- Y4Se7 in P-42m, #111: DFT (r2SCAN) energy above the ground-state hull 42 meV atom⁻¹, cohesive energy 5.06 eV atom⁻¹, DOS at EF 0.12 per eV per atom, γ_bare 3.0 mJ/(mol K²), density 5.68 g/cm3